We ran Boltzmann equation in PET-MAD, on a structure that the potential relaxed and DFT didn't on ordered In0.25Ga0.75As (space group P-43m) (temperature: 300) and found that its mean lattice thermal conductivity at 300 K by the Boltzmann equation in a learned potential is 21.04 W/(m K), its lattice thermal conductivity in its best direction at 300 K by the Boltzmann equation in a learned potential is 21.04 W/(m K), its lattice thermal conductivity in its worst direction at 300 K by the Boltzmann equation in a learned potential is 21.04 W/(m K), its ratio of the best direction's lattice thermal conductivity to the worst's at 300 K by the Boltzmann equation in a learned potential is 1.00, its mean lattice thermal conductivity with one isotope of each element at 300 K by the Boltzmann equation in a learned potential is 21.23 W/(m K) and its mean width of the phonons, as a share of their frequency, at 300 K by the Boltzmann equation in a learned potential is 0.65 %.
When PdTiGe (space group F-43m) (temperature: 300) is calculated with Boltzmann equation in PET-MAD, on a structure that the potential relaxed and DFT didn't, the mean lattice thermal conductivity at 300 K by the Boltzmann equation in a learned potential is 21.70 W/(m K), the lattice thermal conductivity in its best direction at 300 K by the Boltzmann equation in a learned potential is 21.70 W/(m K), the lattice thermal conductivity in its worst direction at 300 K by the Boltzmann equation in a learned potential is 21.70 W/(m K), the ratio of the best direction's lattice thermal conductivity to the worst's at 300 K by the Boltzmann equation in a learned potential is 1.00, the mean lattice thermal conductivity with one isotope of each element at 300 K by the Boltzmann equation in a learned potential is 22.99 W/(m K) and the mean width of the phonons, as a share of their frequency, at 300 K by the Boltzmann equation in a learned potential is 0.40 %.